Calculated properties

KGdPdO3 (C2/m)
functional: PBEsol
remark: other calculations of this phase find no net moment
total spin moment per formula unit: 7.00 μB

cubic Laves phase NbCo2
functional: LAK
magnetic moment: 4.58 μB per formula unit

LaBeSi (P-6m2)
functional: PBE
total magnetic moment: 0.49 μB per formula unit

CaMg4Se5 (I4/m)
functional: r²SCAN+rVV10
magnetic moment: 0.00 μB per formula unit